Y2CrO6 (C2/c, monoclinic) was studied in DFT-r2SCAN, where its hole mass (along b) equals 1.9 m_e, its hole mass (at 6° from c) equals 3.0 m_e and its hole mass (at 6° from the normal to the bc plane) equals 13 m_e.
Within r2SCAN shifted to the HSE06 gap, CaBi2O4 (Imma, orthorhombic) is found to have a computed onset above band gap of 0.40 eV, an onset of direct absorption at 10 per μm of 3.13 eV, a direct absorption at 589 nm of 0.00 per μm and an efficiency of an ideal solar cell 0.5 μm thick by direct absorption of 6.6 %.
Within DFT-r2SCAN, Gd3Ni2 (C2/m, monoclinic) is found to have an elastic constant (C11) of 92.1 GPa, an elastic constant (C12) of 46.8 GPa, an elastic constant (C13) of 36.4 GPa, an elastic constant (C22) of 86.9 GPa, an elastic constant (C23) of 41.3 GPa and an elastic constant (C33) of 88.8 GPa.
Cd4SSe2Te (R3m) was studied in HISS, where its computed smallest direct gap equals 1.174 eV and its hole mass (harmonic mean over directions) equals 0.329 m_e.
Within DFT (LDA), CaAl2Te4 (P-42m, tetragonal) is found to have an elastic constant C11 of 38.18 GPa, an elastic constant C12 of 36.96 GPa, an elastic constant C13 of 19.42 GPa, an elastic constant C33 of 35.77 GPa and an elastic constant C44 of -4.41 GPa.
P21/m V2O5(001) on Fm-3m Xe(100) was studied in r2SCAN+rVV10, where its work of separation equals 0.10 J/m², its shortest distance across equals 3.35 Å and its interface dipole equals 0.07 eV.
Within r2SCAN shifted to the HSE06 gap, Nb2RhIrSn2 (Pm, monoclinic) is found to have a computed onset above band gap of 0.42 eV, an onset of direct absorption at 10 per μm of 1.99 eV, a direct absorption at 589 nm of 14 per μm and an efficiency of an ideal solar cell 0.5 μm thick by direct absorption of 20.8 %.
Sc3Ir2PdSn3 (P-62m, hexagonal) was studied in DFT-r2SCAN, where its plasma energy equals 2.3 eV, its root mean square Fermi speed equals 0.46 ×10⁶ m/s, its states of both spins at Fermi level equals 0.18 per eV per atom, its electron phonon coupling lambda equals 0.19, its transport electron phonon coupling equals 0.27 and its phonon energy below which half of the transport coupling lies equals 11 meV.